{"formula": "Al3In2P3Sb2", "sg": "Cm", "xc": "PBEsol", "cell volume V [Å³]": 513.7, "number of formula units Z": 2}
{"formula": "Pb3CaO4", "sg": "Cmmm", "xc": "r2SCAN", "cell volume V (16 atoms) [Å³]": 269.1}
{"formula": "CoPt2IrTe6", "sg": "P2/m", "xc": "r2SCAN+rVV10", "cell volume V [Å³]": 1877, "number of atoms in the cell": 80}
{"formula": "Rb3CrS4", "sg": "Ccc2", "xc": "r2SCAN", "cell volume V [Å³]": 1002, "number of formula units Z": 4}